Computed values

formula & space group & system & theory & remark & result \\
\hline
WSn$_{2}$S$_{6}$ & C2/m & -1% uniaxial strain along [010] & r2SCAN+rVV10 & - & maximum distance from W to its first-shell neighbors 2.455 angstrom; average transverse strain 0.174 % \\
MgSc2Fe & P4/mmm & - & DFT (PBEsol) & - & cell volume per atom 19 Å3/atom \\
MgSc$_{2}$Hf$_{3}$N$_{6}$ & C2/m & - & r2SCAN meta-GGA & - & fraction of daylight transmitted by a 10-nm-thick film 92 %; hyperbolic window width 0.00 eV; mean interband ε″ (800–2500 nm) 5.7 \\
GaBSb$_{2}$ & R3m & - & optB86b-vdW & - & computed band-gap energy 0.0 eV \\
Y$_{3}$AlN$_{4}$ & R3m & - & BLYP & - & cell volume per atom 17 Å3/atom \\
CrPd$_{4}$Au$_{4}$(1 0 0) & I4/mmm & 8.4 Å film & DFT (PBEsol) & not the ground state & density of states N(E) averaged over approximately E$_{F}$ ± 0.2 eV 0.891 states/eV per atom; spin polarisation in the vicinity of the Fermi level 43.33 %; largest local spin magnetic moment μ$_{spin}$ 3.089 Bohr magnetons \\
C$_{16}$H$_{28}$N$_{10}$O$_{10}$Zn & P-1 & - & r2SCAN+rVV10 & - & average volume of zinc atoms by Bader partitioning 9.0 Å3; average volume of carbon atoms by Bader partitioning 9.0 Å3; average volume of oxygen atoms by Bader partitioning 17.7 Å3; average volume of nitrogen atoms by Bader partitioning 12.3 Å3; average volume of hydrogen atoms by Bader partitioning 4.1 Å3 \\
NiGa$_{3}$ & Cmcm & - & r2SCAN meta-GGA & - & average volume of nickel atoms by Bader partitioning 13.8 Å3; average volume of gallium atoms by Bader partitioning 15.0 Å3 \\
LaMoO$_{3}$ & Pnma & - & Boltzmann equation in r2SCAN+U+rVV10 & - & κ$_{C}$/(κ$_{P}$ + κ$_{C}$) at T = 300 K (r2SCAN+U phonon BTE) 7.00 %; average phonon linewidth-to-frequency ratio at 300 K from the Boltzmann transport equation with r2SCAN+U 2.10 % \\
KBi(IO$_{3}$)$_{3}$(OH) & P-1 & - & r2SCAN meta-GGA & - & formation energy per atom -0.8 eV/atom \\
BaNd$_{2}$NiO$_{5}$ & Immm & - & r2SCAN meta-GGA & - & frequency of the lowest Γ-point optical mode 25 cm⁻¹ \\
Y$_{4}$N$_{2}$Te$_{3}$ & C2/m & - & r2SCAN+rVV10 shifted to the HSE06 gap & - & computed absorption onset relative to the band gap 0.02 eV; direct absorption onset at α = 10 μm⁻¹ 2.80 eV; absorption coefficient at 589 nm from direct transitions 4.2 per μm; ideal solar cell efficiency for a 0.5 μm thick absorber with direct absorption only 32.1 % \\
V$_{2}$Mo$_{3}$O$_{14}$ & P1 & - & r2SCAN+U & - & ρ$_{calc}$ 4.08 g/cm3; energy relative to competing phases 21 meV/atom \\
BaCoTeO$_{5}$ & C2/c & - & r2SCAN+U & - & absolute value of the spin moment μ$_{S}$ at the Co site (SOC included) 2.50 Bohr magnetons \\
CaIn2Se4 & Fd-3m & - & r2SCAN meta-GGA & - & wavenumber of the lowest-lying optical phonon at the Brillouin zone centre (negative if imaginary) 44.47 cm⁻¹; isotropic average of the lattice thermal conductivity tensor at 300 K 1.709 W/(m·K); mean phonon thermal conductivity κ$_{ph}$ at 300 K, excluding phonon-isotope scattering 1.712 W/(m·K) \\
Tl$_{3}$PbZn$_{2}$F$_{9}$ & P-3m1 & - & r2SCAN shifted to the HSE06 gap & - & direct absorption onset at α = 1 μm⁻¹ 4.99 eV; computed absorption onset relative to the band gap 0.06 eV; direct absorption onset at α = 10 μm⁻¹ 5.56 eV; absorption coefficient at 589 nm from direct transitions 0.00 per μm; ideal solar cell efficiency for a 0.5 μm thick absorber with direct absorption only 0.0 % \\
Mg(NH3)(H5BN)2 & P21/c & - & r2SCAN+rVV10 & - & N 2p PDOS per atom integrated over occupied states 4.4; band center ε_2p − E$_{VBM}$ of occupied N states -4.32 eV; H 1s PDOS per atom integrated over occupied states 0.7; band center ε_1s − E$_{VBM}$ of occupied H states -4.04 eV; B 2p PDOS per atom integrated over occupied states 2.4; band center ε_2p − E$_{VBM}$ of occupied B states -2.39 eV \\
C4H12Cl4S2Sn & P21/c & - & r2SCAN+rVV10 & - & shortest C–H bond length 1.09 angstrom; shortest C–S bond length 1.80 angstrom; shortest Sn–Cl bond length 2.43 angstrom \\
CaGeN$_{2}$ & P2$_{1}$2$_{1}$2$_{1}$ & - & r2SCAN+U & - & ρ$_{calc}$ 4.48 g/cm3; energy relative to competing phases 6 meV/atom \\
Ni$_{4}$ZnGa$_{3}$ & P4/mmm & - & r2SCAN meta-GGA & - & unscreened intraband plasma energy 6.95 eV; lowest plasmon energy 15.42 eV; −Re(ε)/Im(ε) at a wavelength of 633 nm 0.28; solar absorptance of an opaque sample 38 %; fraction of daylight transmitted by a 10-nm-thick film 43 %; hyperbolic window width 0.00 eV \\
CdMnCrS4 & Imma & - & r2SCAN meta-GGA & - & PDOS(E$_{F}$) of cadmium 4d orbitals per eV per atom of Cd 0.010; PDOS(E$_{F}$) of manganese 3d orbitals per eV per atom of Mn 0.53; PDOS(E$_{F}$) of chromium 3d orbitals per eV per atom of Cr 0.085; PDOS(E$_{F}$) of sulfur 3p orbitals per eV per atom of S 0.27 \\
Sc$_{2}$SbAsO$_{6}$ & R3m & - & r2SCAN meta-GGA & - & cell volume per atom 15 Å3/atom \\
melt-quenched amorphous B$_{24}$Co$_{34}$Fe$_{42}$ & - & - & r2SCAN meta-GGA & a learned potential made the glass & harmonic lattice specific heat C$_{V}$ at 100 K 0.225 J/(g K); harmonic lattice specific heat C$_{V}$ at 150 K 0.326 J/(g K); harmonic lattice specific heat C$_{V}$ at 200 K 0.390 J/(g K); harmonic lattice specific heat C$_{V}$ at 250 K 0.431 J/(g K); harmonic lattice specific heat C$_{V}$ at 300 K 0.458 J/(g K); harmonic lattice specific heat C$_{V}$ at 400 K 0.490 J/(g K) \\
rhombohedral CrGeTe$_{3}$(0001)/trigonal ZrSe$_{2}$(0001) stack & - & - & r2SCAN+rVV10 with HSE06 band edges & - & VBO (CrGeTe$_{3}$ relative to ZrSe$_{2}$) 0.318 eV; CBO (CrGeTe$_{3}$ relative to ZrSe$_{2}$) 0.132 eV \\
2H β-gallium selenide & - & - & optB88-vdW & - & net magnetization 0.0 μB per atom \\
FrRb$_{2}$Ag$_{3}$Sb$_{2}$ & R-3m & point defect Va$_{Fr}^{0}$, 32-atom cell & HSE06 hybrid DFT & - & computed largest E$_{g}$ near the Fermi energy 1.741 eV; computed HOMO-LUMO energy gap ΔE$_{HL}$ 0.000 eV; largest local spin magnetic moment μ$_{spin}$ 0.059 Bohr magnetons \\
CBTS & P3$_{1}$21 & point defect Va$_{Cu}$ & r2SCAN with HSE06 band edges & - & (-/0) level relative to the valence band maximum 0.07 eV; (-/0) level's depth below the conduction band minimum 1.53 eV \\
NiCu3 & P2/m & - & r2SCAN meta-GGA & - & ρλ product along the least favorable axis 8.71 ×10⁻¹⁶ Ω m² \\
Ca$_{2}$Mn$_{2}$N$_{3}$ & C2/m & - & r2SCAN meta-GGA & - & R at λ = 450 nm 34 %; R at λ = 550 nm 36 %; R at λ = 633 nm 40 %; R at λ = 650 nm 40 % \\
ordered In$_{0.25}$Ga$_{0.5}$Al$_{0.25}$Sb & P-42m & - & DFT (PBEsol) & - & wavenumber of the lowest-lying optical phonon at the Brillouin zone centre (negative if imaginary) 41.78 cm⁻¹; isotropic average of the lattice thermal conductivity tensor at 300 K 14.87 W/(m·K); phonon thermal conductivity perpendicular to the c-axis at 300 K 14.92 W/(m·K); κ$_{ph}$ ∥ c at 300 K 14.77 W/(m·K); mean phonon thermal conductivity κ$_{ph}$ at 300 K, excluding phonon-isotope scattering 15.01 W/(m·K) \\
Tl-2212 (Tl-2212) & - & - & r2SCAN meta-GGA & - & stiffness coefficient c$_{11}$ 174 GPa; stiffness coefficient c$_{12}$ 68.9 GPa; stiffness coefficient c$_{13}$ 55.1 GPa; stiffness coefficient c$_{33}$ 143 GPa; stiffness coefficient c$_{44}$ 40.9 GPa; stiffness coefficient c$_{66}$ 66.9 GPa \\
KMo$_{3}$O$_{6}$(PO$_{4}$)$_{2}$ & P2$_{1}$/m & - & r2SCAN+U & - & hole effective mass along the b axis 1.9 m₀ \\